Computed values

NaBa2Cu3S5 (space group C2/m) by r2SCAN => stiffness coefficient c44 21.6 GPa, stiffness coefficient c55 31.7 GPa, stiffness coefficient c66 37.6 GPa, stiffness coefficient c15 -2.1 GPa, stiffness coefficient c25 2.2 GPa, stiffness coefficient c35 -2.4 GPa
Ba2Sn2Ge (space group C2/m) by r2SCAN => shear modulus 11.3 GPa, elastic modulus 30.2 GPa, Poisson ratio 0.33, theoretical density 5.66 g/cc, bulk modulus 29.3 GPa
Eu2H3Cl (space group P-3m1) by r2SCAN => Eu–H nearest-neighbor distance 2.34 Å, nearest-neighbour spacing d(H–H) 2.54 Å, Eu–Cl nearest-neighbor distance 3.08 Å
ZrIr4Ga3 (space group P4/mmm) by r2SCAN => electric field gradient Vzz at Zr -4.21 ×10²¹ V/m², EFG asymmetry parameter η at the Zr site 0.00, Zr NQCC (absolute value) 17.9 MHz, highest pure quadrupole resonance frequency of zirconium 5.37 MHz
ZrAgZn2 (space group Cmcm) by r2SCAN => electric field gradient Vzz at Zn 1.63 ×10²¹ V/m², EFG asymmetry parameter η at the Zn site 0.07, Zn NQCC (absolute value) 4.82 MHz, highest pure quadrupole resonance frequency of zinc 1.44 MHz
CdPtSn2O6 (space group Cmmm) by r2SCAN => volume 12.6 Å³ per atom
Ti2Pd3Ag (space group P4/mmm) by r2SCAN => plasma frequency 3.92 eV, root-mean-square Fermi velocity 3.22 ×10⁵ m/s, figure of merit ρ0λ 11.5 ×10⁻¹⁶ Ω m², minimum plasma energy ħω_p 3.52 eV, ωp,max 4.10 eV, ρλ along the most favorable axis 10.6 ×10⁻¹⁶ Ω m²
GaVI3 (space group R3c) by r2SCAN+rVV10 => m*_DOS,e 4.51 m0, density of states effective mass of holes mdh 10.00 m0, minimum energy separation to the next conduction band for states near the CBM 0.00 eV, lightest principal electron mass 1.92 m0, maximum directional electron effective mass 2.00 m0, abs(Ec↑ − Ec↓) 1.01 eV